{"compound": "Ti₃Ga₄", "space_group": "No. 127", "method": "r2SCAN", "total magnetic moment [μB/formula unit]": 0.00}
{"compound": "Sn₄Bi₃", "space_group": "No. 166", "method": "r2SCAN+rVV10", "total magnetic moment [μB/formula unit]": 0.00}
{"compound": "MnCoNi₄", "space_group": "No. 25", "method": "optB88-vdW", "remark": "another spin order may be lower", "total magnetic moment [μB/formula unit]": 7.01}
{"compound": "La₄Si₂PO₈Cl", "space_group": "No. 4", "method": "r2SCAN+rVV10", "total magnetic moment [μB/formula unit]": 0.00}
{"compound": "Mn₂VO₅", "space_group": "No. 15", "method": "r2SCAN+U", "total magnetic moment [μB/formula unit]": 0.00}
{"compound": "two-layer pseudowollastonite (calcium metasilicate)", "method": "r2SCAN", "total magnetic moment [μB/formula unit]": 0.00}
{"compound": "TaVO₅", "space_group": "No. 62", "method": "r2SCAN", "total magnetic moment [μB/formula unit]": 0.00}
{"compound": "Zn₂Sn₂AsP₃", "space_group": "No. 5", "method": "r2SCAN", "total magnetic moment [μB/formula unit]": 0.00}